{"formula": "Fm-3m Pt(100) on P4/mmm MnGa(001), fit 2", "xc": "r2SCAN+rVV10", "work of separation [J/m²]": 5.10, "shortest nearest-neighbor distance across the interface [angstrom]": 2.44}
{"formula": "Al3Sc(111) on TaSi2(10−11) (C40 structure)", "xc": "r2SCAN+rVV10", "work of separation [J/m²]": 2.64, "work of adhesion (capped at twice the metal surface energy) [J/m²]": 2.64, "contact angle [deg]": 41, "vertical distance across the interface [angstrom]": 1.75}
{"formula": "Cmc21 Ca3Ti2O7 (100)/P21/c lanthanum disilicate (011) interface", "xc": "r2SCAN+rVV10", "work of separation [J/m²]": 1.23, "shortest nearest-neighbor distance across the interface [angstrom]": 2.28, "interfacial dipole [eV]": 0.61}
{"formula": "osmium (0001)/molybdenum dioxide (010) (tugarinovite type) interface", "xc": "r2SCAN+rVV10", "work of separation [J/m²]": 2.12, "work of adhesion (capped at twice the metal surface energy) [J/m²]": 2.12, "contact angle [deg]": 115, "vertical distance across the interface [angstrom]": 1.73}
{"formula": "P-4m2 HgCdTe2(100) [zincblende (110)] on Immm K2PtS2(001)", "xc": "r2SCAN+rVV10", "work of separation [J/m²]": 0.29, "shortest nearest-neighbor distance across the interface [angstrom]": 3.36, "interfacial dipole [eV]": 2.13}
{"formula": "Ag(001) on C(0001) (graphite structure)", "measured": "Ag on C (diamond): work of adhesion = 0.45 J/m² (1273 K, liquid metal, contact angle)", "xc": "r2SCAN+rVV10", "remark": "this method failed its lab check", "work of separation [J/m²]": 0.51, "work of adhesion (capped at twice the metal surface energy) [J/m²]": 0.51, "contact angle [deg]": 128}
{"formula": "P42/mnm RuIn3 (101)/F-43m zinc selenide (110) interface", "xc": "r2SCAN+rVV10", "work of separation [J/m²]": 0.88, "shortest nearest-neighbor distance across the interface [angstrom]": 2.46, "interfacial dipole [eV]": -1.14}
{"formula": "Pm-3m FeCo (110)/Pnma antimony selenide (100) interface", "xc": "r2SCAN+rVV10", "remark": "this method failed a lab check: work of separation", "work of separation [J/m²]": 1.53}
{"formula": "R-3c aluminum fluoride (11-20)/F-43m gallium antimonide (110) interface", "xc": "r2SCAN+rVV10", "work of separation [J/m²]": 0.48, "shortest nearest-neighbor distance across the interface [angstrom]": 1.99, "interfacial dipole [eV]": 1.82}
{"formula": "P21/c Co2Al9 (101)/P6/mmm scandium diboride (0001) interface", "xc": "r2SCAN+rVV10", "work of separation [J/m²]": 4.19, "shortest nearest-neighbor distance across the interface [angstrom]": 2.09, "CPD [eV]": -1.46}
{"formula": "F-43m aluminum arsenide (110)/I-4 zinc aluminum telluride (100) interface", "xc": "r2SCAN+rVV10", "work of separation [J/m²]": 0.28, "shortest nearest-neighbor distance across the interface [angstrom]": 2.59, "interfacial dipole [eV]": -0.32}
{"formula": "Pnma GdScO3(110) on I41/amd BaCu2O2(100)", "xc": "r2SCAN+rVV10", "work of separation [J/m²]": 1.50, "shortest nearest-neighbor distance across the interface [angstrom]": 1.87, "interfacial dipole [eV]": -0.15}
{"formula": "Pm-3m ThRh3 (100)/Im-3m chromium (100) interface", "xc": "r2SCAN+rVV10", "work of separation [J/m²]": 5.41, "shortest nearest-neighbor distance across the interface [angstrom]": 2.57, "CPD [eV]": 0.953}
{"formula": "P-4m2 AlGaAs2 (001) [zincblende (100)]/C2/m alumina (100) interface", "xc": "r2SCAN+rVV10", "work of separation [J/m²]": 0.50, "shortest nearest-neighbor distance across the interface [angstrom]": 2.13, "interfacial dipole [eV]": 0.88}
{"formula": "P63/mmc InSe(0001) on C2/c SrAl4O7(100)", "xc": "r2SCAN+rVV10", "work of separation [J/m²]": 0.296, "shortest nearest-neighbor distance across the interface [angstrom]": 2.91, "interfacial dipole [eV]": 0.237}
{"formula": "Pd(001) on Y2SiO5(−111) (X2 oxyorthosilicate structure)", "xc": "r2SCAN+rVV10", "remark": "this method failed a lab check: a work of adhesion's change between two substrates", "work of separation [J/m²]": 1.37, "work of adhesion (capped at twice the metal surface energy) [J/m²]": 1.37, "contact angle [deg]": 110}
{"formula": "P63/mmc trititanium aluminide (0001)/R-3c indium fluoride (01-12) interface", "xc": "r2SCAN+rVV10", "remark": "this method failed a lab check: work of separation", "work of separation [J/m²]": 2.92}
{"formula": "R-3m bismuth (0001)/P63/mmc Hf3Al3C5 (0001) interface", "xc": "r2SCAN+rVV10", "work of separation [J/m²]": 1.31, "shortest nearest-neighbor distance across the interface [angstrom]": 2.83, "CPD [eV]": 0.86}
{"formula": "Fm-3m magnesium oxide (100)/P63/m lanthanum bromide (10-11) interface", "xc": "r2SCAN+rVV10", "work of separation [J/m²]": 0.20, "shortest nearest-neighbor distance across the interface [angstrom]": 3.04, "interfacial dipole [eV]": -0.04}
{"formula": "Fd-3m silicon (100)/P4/nmm tungsten trioxide (001) interface", "xc": "r2SCAN+rVV10", "work of separation [J/m²]": 1.57, "shortest nearest-neighbor distance across the interface [angstrom]": 1.66, "interfacial dipole [eV]": -1.05}
{"formula": "lithium (110)/molybdenum monocarbide (10−10) (tungsten carbide type) interface", "xc": "r2SCAN+rVV10", "work of separation [J/m²]": 2.70, "work of adhesion (capped at twice the metal surface energy) [J/m²]": 1.10, "contact angle [deg]": 0, "vertical distance across the interface [angstrom]": 1.63}
{"formula": "Fd-3m carbon (100)/F-43m beryllium telluride (100) interface", "xc": "r2SCAN+rVV10", "work of separation [J/m²]": 2.63, "shortest nearest-neighbor distance across the interface [angstrom]": 1.72}
{"formula": "C2/m alumina (100)/C2/c calcium dialuminate (100) interface", "xc": "r2SCAN+rVV10", "work of separation [J/m²]": 0.826, "shortest nearest-neighbor distance across the interface [angstrom]": 1.89, "interfacial dipole [eV]": 0.970}
{"formula": "Pnma yttrium scandate (001)/F-43m zinc selenide (110) interface", "xc": "r2SCAN+rVV10", "work of separation [J/m²]": 1.30, "shortest nearest-neighbor distance across the interface [angstrom]": 1.95, "interfacial dipole [eV]": -0.794}